DFT results

Task: estimate the DFT-r2SCAN result for Hf3NbPd2 [P4/mmm].
Answer: resistivity–mean free path product along the worst axis 14.1 ×10⁻¹⁶ Ω m²

Q: What does DFT-r2SCAN give for CrPdPt2 [P4/mmm]?
A: The resistivity–mean free path product along the worst axis is 6.92 ×10⁻¹⁶ Ω m².

Task: estimate the DFT-r2SCAN result for Nb5In [P4/mmm].
Answer: resistivity–mean free path product along the worst axis 17.3 ×10⁻¹⁶ Ω m²

Task: estimate the DFT-r2SCAN result for Y2Mg3Ag2 [C2/m].
Answer: resistivity–mean free path product along the worst axis 16.4 ×10⁻¹⁶ Ω m²

Task: estimate the DFT-r2SCAN result for Ag7Zn2Ga2 [Imm2].
Answer: resistivity–mean free path product along the worst axis 14.2 ×10⁻¹⁶ Ω m²

Task: estimate the r2SCAN+rVV10 result for Eu4AsSe3 [I4/mmm].
Answer: resistivity–mean free path product along the worst axis 50.1 ×10⁻¹⁶ Ω m² and current spin polarisation P 100 %

Q: What does DFT-r2SCAN give for Y2Pt3GaSi4 [P-4m2]?
A: The resistivity–mean free path product along the worst axis is 41.9 ×10⁻¹⁶ Ω m².

Q: What does DFT-r2SCAN give for Sc5Se4S [Immm]?
A: The resistivity–mean free path product along the worst axis is 12.4 ×10⁻¹⁶ Ω m².

Task: estimate the DFT-r2SCAN result for Ba2Cu3Al5 [Ibam].
Answer: resistivity–mean free path product along the worst axis 24.6 ×10⁻¹⁶ Ω m²

Q: What does DFT-r2SCAN give for LaYMg14 [P-6m2]?
A: The resistivity–mean free path product along the worst axis is 26.6 ×10⁻¹⁶ Ω m².

Q: What does DFT-r2SCAN give for Cu3InS4 [I-42m]?
A: The resistivity–mean free path product along the worst axis is 16.0 ×10⁻¹⁶ Ω m².

Q: What does r2SCAN+rVV10 give for La6NiBi2 [P-62m]?
A: The resistivity–mean free path product along the worst axis is 53.7 ×10⁻¹⁶ Ω m² and the current spin polarisation P is -8 %.

Task: estimate the r2SCAN+rVV10 result for AgTe5 [Cm].
Answer: resistivity–mean free path product along the worst axis 125 ×10⁻¹⁶ Ω m²

Q: What does DFT-r2SCAN give for Ti3SiN [Cmcm]?
A: The resistivity–mean free path product along the worst axis is 34.3 ×10⁻¹⁶ Ω m².

Q: What does DFT-r2SCAN give for YZr2Zn6 [P6/mmm]?
A: The resistivity–mean free path product along the worst axis is 19.5 ×10⁻¹⁶ Ω m².

Q: What does DFT-r2SCAN give for MgZn2Ga8 [C2/m]?
A: The resistivity–mean free path product along the worst axis is 9.26 ×10⁻¹⁶ Ω m².